{"compound": "ordered ZnTe₀.₅Se₀.₅", "space_group": "P4̄m2, no. 115", "system": "nitrogen-on-selenium substitution, in the growth that favours it most", "method": "r2SCAN+rVV10 with HSE06 band edges", "defect formation energy at mid-gap [eV]": 1.61}
{"compound": "potassium gold phosphide K₅AuP₂", "space_group": "P6₃/mmc, no. 194", "system": "gold vacancy, in the growth that favours it most", "method": "r2SCAN+rVV10 with HSE06 band edges", "defect formation energy at mid-gap [eV]": 0.90}
{"compound": "Ba₃Ir(CN)₃", "space_group": "P6₃/m, no. 176", "system": "iridium vacancy, in the growth that favours it most", "method": "r2SCAN with HSE06 band edges", "defect formation energy at mid-gap [eV]": 2.75}
{"compound": "olivine-type Mg₂SiSe₄", "system": "aluminum-on-silicon substitution, in the growth that favours it most", "method": "r2SCAN with HSE06 band edges", "remark": "further charges may be stable", "defect formation energy at mid-gap [eV]": -0.19}